DFT results

compound  symmetry  case  theory  remark  result  expt.
cubic boron nitride  -  Si–vacancy complex (Si_B–V_N)  hybrid DFT (HSE06)  v_N can rearrange into a lower defect  binding energy for Fermi level at the valence band maximum (energy released on pairing) -0.61 eV; binding energy for Fermi level in the middle of the gap (energy released on pairing) 0.85 eV; binding energy for Fermi level at the conduction band minimum (energy released on pairing) 7.35 eV; binding energy for neutral pair from neutral constituents (energy released on pairing) 5.47 eV  -
YP(100) (Fm-3m) on a PbTiO3(100) (P4mm) substrate  -  -  r2SCAN+rVV10  this method failed a lab check: work of separation  interface separation energy 1.93 J m⁻²  -
trigonal RbKSeO3  P-3m1  -  r2SCAN shifted to the HSE06 gap  -  absorption threshold for vertical transitions at α = 1 μm⁻¹ 5.94 eV; computed offset of the absorption onset above the band gap 0.24 eV; absorption threshold for vertical transitions at α = 10 μm⁻¹ 5.98 eV; linear absorption coefficient (direct transitions, 589 nm) 0.00 per μm; ideal solar cell efficiency for a 0.5 μm thick absorber with direct absorption only 0.0 %  -
(101)-oriented tetragonal TaNb5Sb2 surface  P-4m2  top layer TaNb, then 2 Nb  DFT (r2SCAN)  -  work function Φ 3.64 eV  -
trigonal Ba3CrNb2O9  P-3m1  evaluated at temperature T = 600 K  r2SCAN+U  -  100 × F_cubic/F_harmonic at classical thermal displacements 20; four-phonon percentage of the total scattering rate of heat-carrying phonons 7; percentage contribution of tunneling to thermal conductivity 13  -
monoclinic silver diphosphide  P21/c  -  DFT (r2SCAN)  -  distance to the convex hull 0.0 meV/atom; atomization energy per atom 3.26 eV atom⁻¹; density 4.96 g/cm³  density = 5.01 g/cm³
NbPdAs2  Pnma  -  DFT (r2SCAN)  -  mean atoms-in-molecules (AIM) charge on Nb 1.30 e; mean atoms-in-molecules (AIM) charge on Pd -0.21 e; mean atoms-in-molecules (AIM) charge on As -0.55 e  -
orthorhombic La3Cu2Zn2Si4  Immm  -  DFT (r2SCAN)  -  Drude plasma frequency 3.26 eV; Fermi velocity vF (rms) 4.63 ×10⁵ m/s; bulk resistivity × electron mean free path 22.6 ×10⁻¹⁶ Ω m²; smallest principal plasma frequency 2.55 eV; highest plasma frequency ωp in any direction 3.74 eV; ρλ product along the best axis 17.6 ×10⁻¹⁶ Ω m²  -
Nb3B3C  Cmcm  -  DFT (r2SCAN)  -  Drude plasma frequency 3.97 eV; Fermi velocity vF (rms) 5.35 ×10⁵ m/s; bulk resistivity × electron mean free path 17.6 ×10⁻¹⁶ Ω m²; smallest principal plasma frequency 2.47 eV; highest plasma frequency ωp in any direction 4.56 eV; ρλ product along the best axis 13.4 ×10⁻¹⁶ Ω m²  -
monoclinic CaY3Pt4  Pm  -  DFT (r2SCAN)  -  mean atoms-in-molecules (AIM) charge on Ca 1.37 e; mean atoms-in-molecules (AIM) charge on Y 1.75 e; mean atoms-in-molecules (AIM) charge on Pt -1.66 e  -
monoclinic BaAs3  C2/m  -  r2SCAN + SOC  The undoped crystal's own electrons and holes change the coefficient by 10 μV/K or more up to 10²⁰ per cm³ at 300 K, up to 10²⁰ at 600 K and up to 10²⁰ at 900 K, and the second set's often at heavier doping and lower temperature too. Those values, of which some even have their sign reversed, hang on the overlap, and on giving electrons and holes the same relaxation time. r2SCAN can close a real gap  Seebeck coefficient at zero doping and T = 300 K 5 uV/K; Seebeck coefficient at zero doping and T = 600 K -3 uV/K; Seebeck coefficient at zero doping and T = 900 K -15 uV/K  -
RbGa3  I-4m2  -  DFT (r2SCAN)  -  11 component of the elastic stiffness tensor in Voigt notation 89.1 GPa; 12 component of the elastic stiffness tensor in Voigt notation 6.1 GPa; 13 component of the elastic stiffness tensor in Voigt notation 14.5 GPa; 33 component of the elastic stiffness tensor in Voigt notation 91.7 GPa; 44 component of the elastic stiffness tensor in Voigt notation 29.5 GPa; 66 component of the elastic stiffness tensor in Voigt notation 14.7 GPa  -
trigonal Ta2Nb2CN  P3m1  +1% biaxial strain parallel to (0001)  DFT-PBEsol  -  wavenumber of the lowest-lying optical phonon at the Brillouin zone centre (negative if imaginary) 72.40 cm⁻¹  -
rhombohedral Pd3S8  R-3  -  hybrid DFT (HSE06)  -  computed Eg 0.00 eV  -
triclinic Ba2BiIrO6  P-1  -  DFT (r2SCAN)  -  maximum integrated spin magnetization within an atomic sphere 0.85 μ_B  -
monoclinic Fr3AlGe2O7  C2/c  -  DFT (r2SCAN)  -  average volume per atom 20.6 Å^3/atom  -
tetragonal lanthanum monofluoride  P42/m  -  DFT (r2SCAN)  -  average volume per atom 22.2 Å^3/atom  -
LuOs2SiC  Cmcm  -  DFT (r2SCAN)  -  incompressibility 228 GPa  -
monoclinic La5SbTe5  C2/m  -  r2SCAN+rVV10  -  DOS at the Fermi level 0.37 per eV per atom  -
hexagonal CePH  P63/mmc  -  r2SCAN shifted to the HSE06 gap  -  computed offset of the absorption onset above the band gap 0.03 eV; absorption threshold for vertical transitions at α = 10 μm⁻¹ 1.16 eV; linear absorption coefficient (direct transitions, 589 nm) 50 per μm; ideal solar cell efficiency for a 0.5 μm thick absorber with direct absorption only 26.9 %  -
Y3Ni4  Cmcm  -  DFT (r2SCAN)  -  Drude plasma frequency 2.48 eV; Fermi velocity vF (rms) 2.49 ×10⁵ m/s; bulk resistivity × electron mean free path 21.5 ×10⁻¹⁶ Ω m²; smallest principal plasma frequency 1.49 eV; highest plasma frequency ωp in any direction 3.33 eV; ρλ product along the best axis 12.4 ×10⁻¹⁶ Ω m²  -
(001)-oriented monoclinic Sc4TiTaC5 surface  C2  -  DFT (r2SCAN)  -  work function Φ 2.37 eV  -
Cr4BC  P4/nbm  1 + 1 superlattice  SevenNet-0 (machine-learned potential)  -  average volume per atom 9.1 Å^3/atom  -
rhombohedral ScPd2Ga4  R-3m  -  r2SCAN+rVV10  -  average volume per atom 16.5 Å^3/atom  -